First-principles data

CdSiN2 [I-42d]
functional: DFT (r2SCAN)
mean LO phonon frequency ω$_{LO}$: 74 meV